First-principles data

Crystal & Space group & Method & Result \\
\hline
FeGa2Se3S & P1 & r²SCAN & cell volume V 165.3 Å³; number of formula units Z 1 \\
AlMo3 & Fm-3m & PBEsol & cell volume V 241.0 Å³; number of atoms in the cell 16 \\
VCrCo & P4/nmm & r²SCAN & cell volume V (Z = 2) 73.02 Å³ \\
Zr2W3N6 & P63/mcm & r2SCAN+rVV10 & cell volume V (Z = 2) 246.4 Å³ \\
ThPt3 & P6_3/mmc & r²SCAN & cell volume V (Z = 2) 150.7 Å³ \\
B4PAsSb2 & Pmm2 & r2SCAN+D3(BJ) & cell volume V (Z = 1) 120.0 Å³; volume per atom 15.01 Å³ \\
stishovite (SiO2) & - & r²SCAN & cell volume V 46.78 Å³; number of atoms in the cell 6 \\
PdNiIn3 & P3m1 & MACE-MPA-0 (machine-learned potential) & cell volume V 97.29 Å³; number of formula units Z 1 \\
Pt2Co3Ru3Al8 & I4/mmm & PBEsol & cell volume V (32 atoms) 407.1 Å³ \\
ordered In0.5Al0.5N & P3m1 & PET-MAD-S 1.6 (machine-learned potential) & cell volume V (4 atoms) 51.50 Å³ \\
LaMnHfO5 & Cc & r2SCAN+U & cell volume V 1931 Å³; number of formula units Z 20 \\
MnAu5Zn6 & Immm & r²SCAN & cell volume V 372.0 Å³; number of formula units Z 2; volume per atom 15.50 Å³ \\
LiCaZn4Ga2Al2 & C222 & MACE-MPA-0 (machine-learned potential) & cell volume V (Z = 2) 375.0 Å³ \\
In7CCl12 & R-3 & PET-MAD-S 1.6 (machine-learned potential) & cell volume V (hexagonal axes) 1564 Å³; number of formula units Z 3 \\
TiMo6S8 & R-3 & PBEsol & cell volume V (hexagonal axes) 748.3 Å³; number of formula units Z 3 \\
B1 NaF & - & rev-vdW-DF2 & cell volume V 100.4 Å³; number of formula units Z 4; volume per atom 12.54 Å³ \\